Simulation summary

## Mg4TiN4 [P-1], C on N's site, site 2i at 0.49 0.81 0.89
r2SCAN with HSE06 band edges results
zero phonon line (electron capture at charge 0): 1.42 eV
relaxation energy (electron capture at charge 0): 0.53 eV
mean phonon energy (electron capture at charge 0): 70 meV
lower bound on the Huang Rhys factor (electron capture at charge 0): 7.7

## CdZnGe₂P₄ [No. 82], Cd-site Tm (Tm_Cd)
r2SCAN with HSE06 band edges results
zero phonon line (hole capture at charge 0): 1.69 eV
relaxation energy (hole capture at charge 0): 0.13 eV
mean phonon energy (hole capture at charge 0): 28 meV
lower bound on the Huang Rhys factor (hole capture at charge 0): 4.6
classical barrier to nonradiative capture (hole capture at charge 0): 4.67 eV
emission peak if radiative (hole capture at charge 0): 1.56 eV

## ScGeSbO₆ [No. 102], Sb-site W (W_Sb)
r2SCAN with HSE06 band edges results
zero phonon line (hole capture at charge 0): 2.81 eV
relaxation energy (hole capture at charge 0): 1.06 eV
mean phonon energy (hole capture at charge 0): 80 meV
lower bound on the Huang Rhys factor (hole capture at charge 0): 13.3
classical barrier to nonradiative capture (hole capture at charge 0): 0.72 eV
emission peak if radiative (hole capture at charge 0): 1.75 eV

## CeHf₃O₈ [No. 2], Ce vacancy (V_Ce)
r2SCAN with HSE06 band edges results
zero phonon line (hole capture at charge -2): 2.02 eV
relaxation energy (hole capture at charge -2): 1.07 eV
classical barrier to nonradiative capture (hole capture at charge -2): 0.21 eV

## BaSi2O2N2 [Pbcn], N on Si's site
r2SCAN with HSE06 band edges results
zero phonon line (hole capture at charge -2): 3.34 eV
relaxation energy (hole capture at charge -2): 1.21 eV
mean phonon energy (hole capture at charge -2): 95 meV
lower bound on the Huang Rhys factor (hole capture at charge -2): 12.7
classical barrier to nonradiative capture (hole capture at charge -2): 0.93 eV
emission peak if radiative (hole capture at charge -2): 2.13 eV

## BaSi2O5 [C2/c], As on Si's site, site 8f at 0.07 0.11 0.77
r2SCAN with HSE06 band edges results
remark: further charges may be stable
zero phonon line (hole capture at charge -1): 3.36 eV
relaxation energy (hole capture at charge -1): 1.60 eV
mean phonon energy (hole capture at charge -1): 52 meV
lower bound on the Huang Rhys factor (hole capture at charge -1): 30.7
classical barrier to nonradiative capture (hole capture at charge -1): 0.48 eV
emission peak if radiative (hole capture at charge -1): 1.76 eV

## barium magnesium carbonate [No. 167], Ba-site K (K_Ba)
r2SCAN with HSE06 band edges results
remark: further charges may be stable
zero phonon line (electron capture at charge 0): 4.79 eV
relaxation energy (electron capture at charge 0): 1.24 eV
mean phonon energy (electron capture at charge 0): 74 meV
classical barrier to nonradiative capture (electron capture at charge 0): 2.54 eV
emission peak if radiative (electron capture at charge 0): 3.55 eV
emission width at 300 K (electron capture at charge 0): 0.76 eV

## antimony thiophosphate [No. 2], S-site Cl (Cl_S), Wyckoff position 2i (0.24, 0.63, 0.66)
r2SCAN+rVV10 with HSE06 band edges results
zero phonon line (electron capture at charge 0): 1.63 eV
relaxation energy (electron capture at charge 0): 1.03 eV
mean phonon energy (electron capture at charge 0): 33 meV
lower bound on the Huang Rhys factor (electron capture at charge 0): 30.8
classical barrier to nonradiative capture (electron capture at charge 0): 0.09 eV
emission peak if radiative (electron capture at charge 0): 0.60 eV

## 2H-SnS2 [P-3m1], Sb on Sn's site
r2SCAN+rVV10 with HSE06 band edges results
zero phonon line (hole capture at charge 0): 1.53 eV
relaxation energy (hole capture at charge 0): 0.39 eV
mean phonon energy (hole capture at charge 0): 32 meV
lower bound on the Huang Rhys factor (hole capture at charge 0): 12.1
classical barrier to nonradiative capture (hole capture at charge 0): 0.82 eV
emission peak if radiative (hole capture at charge 0): 1.13 eV

## BaThBr₆ [No. 51], interstitial Br (Brᵢ)
r2SCAN+rVV10 with HSE06 band edges results
zero phonon line (electron capture at charge 0): 2.63 eV
relaxation energy (electron capture at charge 0): 0.95 eV
mean phonon energy (electron capture at charge 0): 23 meV
lower bound on the Huang Rhys factor (electron capture at charge 0): 40.6
classical barrier to nonradiative capture (electron capture at charge 0): 0.75 eV
emission peak if radiative (electron capture at charge 0): 1.68 eV

## tricalcium aluminate [No. 139], interstitial O (Oᵢ)
r2SCAN with HSE06 band edges results
remark: further charges may be stable
zero phonon line (electron capture at charge -1): 3.31 eV
relaxation energy (electron capture at charge -1): 1.19 eV
mean phonon energy (electron capture at charge -1): 71 meV
lower bound on the Huang Rhys factor (electron capture at charge -1): 16.7
classical barrier to nonradiative capture (electron capture at charge -1): 0.94 eV
emission peak if radiative (electron capture at charge -1): 2.12 eV

## chalcopyrite cadmium silicon arsenide [No. 122], interstitial Si (Siᵢ)
r2SCAN with HSE06 band edges results
zero phonon line (hole capture at charge 0): 0.73 eV
relaxation energy (hole capture at charge 0): 0.20 eV
mean phonon energy (hole capture at charge 0): 20 meV
lower bound on the Huang Rhys factor (hole capture at charge 0): 9.9
classical barrier to nonradiative capture (hole capture at charge 0): 0.35 eV
emission peak if radiative (hole capture at charge 0): 0.53 eV

## ordered In₀.₅Al₀.₅P [No. 122], antisite P on the In sublattice (P_In)
r2SCAN with HSE06 band edges results
zero phonon line (hole capture at charge 0): 1.29 eV
relaxation energy (hole capture at charge 0): 0.21 eV
mean phonon energy (hole capture at charge 0): 37 meV
lower bound on the Huang Rhys factor (hole capture at charge 0): 5.7
classical barrier to nonradiative capture (hole capture at charge 0): 1.36 eV
emission peak if radiative (hole capture at charge 0): 1.07 eV

## B-tantalum pentoxide, interstitial O (Oᵢ)
r2SCAN with HSE06 band edges results
zero phonon line (hole capture at charge -2): 2.37 eV
relaxation energy (hole capture at charge -2): 1.10 eV
mean phonon energy (hole capture at charge -2): 48 meV
lower bound on the Huang Rhys factor (hole capture at charge -2): 22.7
classical barrier to nonradiative capture (hole capture at charge -2): 0.37 eV
emission peak if radiative (hole capture at charge -2): 1.28 eV

## cerussite (PbCO3) [Pnma], F on O's site, site 8d at 0.09 0.04 0.82
r2SCAN with HSE06 band edges results
zero phonon line (hole capture at charge -1): 2.73 eV
relaxation energy (hole capture at charge -1): 1.29 eV
mean phonon energy (hole capture at charge -1): 84 meV
classical barrier to nonradiative capture (hole capture at charge -1): 0.41 eV
emission peak if radiative (hole capture at charge -1): 1.45 eV
emission width at 300 K (hole capture at charge -1): 0.80 eV

## double perovskite lanthanum zinc titanate, O-site F (F_O), atomic position 4e: 0.34, 0.22, 0.04
r2SCAN with HSE06 band edges results
remark: further charges may be stable
zero phonon line (hole capture at charge 0): 3.89 eV
relaxation energy (hole capture at charge 0): 0.88 eV
mean phonon energy (hole capture at charge 0): 69 meV
lower bound on the Huang Rhys factor (hole capture at charge 0): 12.8
classical barrier to nonradiative capture (hole capture at charge 0): 2.58 eV
emission peak if radiative (hole capture at charge 0): 3.01 eV